Task: estimate the DFT (r2SCAN) result for Na<sub>2</sub>Np<sub>2</sub>O<sub>7</sub> (P2<sub>1</sub>/c, No. 14).
Answer: magnetization M 0.00 Bohr magnetons per atom

Q: What does hybrid DFT (HSE06) give for the (11-20) surface plane of LaIrNi<sub>2</sub> (R3m, No. 160) (6.3 Å thick film)?
A: The vacuum work function is 3.46 eV.

Q: What does DFT (r2SCAN) give for MgFeF<sub>6</sub> (R-3, No. 148) ((0001) biaxial strain, ε = +0.8%) (remark: without LO-TO splitting)?
A: The highest phonon wavenumber at q = 0 (without LO–TO splitting) is 616 cm^-1.

Task: estimate the DFT (r2SCAN) result for Ba<sub>2</sub>PdNbO<sub>6</sub> (Fm-3m, No. 225).
Answer: maximum sphere-projected spin moment 0.65 μB

Task: estimate the DFT (r2SCAN) result for Pb<sub>2</sub>TiO<sub>4</sub> (Pnma, No. 62).
Answer: Pb 6s orbital occupancy per atom 1.9, normalized first moment of the occupied Pb 6s projected density of states about the VBM -5.78 eV, Pb 6p orbital occupancy per atom 0.9, normalized first moment of the occupied Pb 6p projected density of states about the VBM -3.26 eV, Ti 3d orbital occupancy per atom 2.1 and normalized first moment of the occupied Ti 3d projected density of states about the VBM -2.91 eV

Q: What does DFT (r2SCAN) give for Li<sub>3</sub>Mg<sub>2</sub>NpS<sub>6</sub> (C2/m, No. 12)?
A: The energy above the ground-state hull is 22 meV per atom, the E<sub>coh</sub> is 4.11 eV atom⁻¹, the crystal density is 3.76 g/cc and the energy of formation including the spin-orbit interaction is -1.593 eV atom⁻¹.

Q: What does r2SCAN+rVV10 give for CrPSe<sub>2</sub>S<sub>2</sub> (C2/m, No. 12)?
A: The modulus of rigidity is 19.4 GPa, the Young's modulus E is 48.1 GPa, the Poisson ratio (ν) is 0.24, the crystal density is 3.85 g/cc, the K is 25.5 GPa and the A<sub>U</sub> is 3.6.

Task: estimate the DD-r2SCANH with spin-orbit coupling result for Ga<sub>4</sub>GeSb<sub>2</sub>Te (I-4, No. 82).
Answer: calculated band gap 0.64 eV

Task: estimate the hybrid DFT (HSE06) result for NaZn<sub>3</sub>(H<sub>2</sub>AsO<sub>4</sub>)(AsO<sub>4</sub>)<sub>2</sub> (C2/c, No. 15).
Answer: calculated E<sub>g</sub>^dir 4.81 eV and calculated energy gap including spin-orbit interaction 4.61 eV

Q: What does r2SCAN+D4 give for the (001) surface of Pt5AlI2 (I4/mmm)?
A: The γ<sub>surf</sub> is 0.20 J/m2.

Task: estimate the DFT (r2SCAN) result for Sr(BF<sub>4</sub>)<sub>2</sub> (C2/m, No. 12).
Answer: electron effective mass perpendicular to the bc plane 0.62 m_0, electron m* (∥ b) 0.66 m_0 and effective electron mass in the c direction 0.70 m_0

Q: What does DFT (r2SCAN) give for ScZnInGa (Pmmm, No. 47)?
A: The modulus of rigidity is 55.5 GPa, the Young's modulus E is 136 GPa, the Poisson ratio (ν) is 0.22, the crystal density is 6.65 g/cc, the K is 81.0 GPa and the A<sub>U</sub> is 0.02.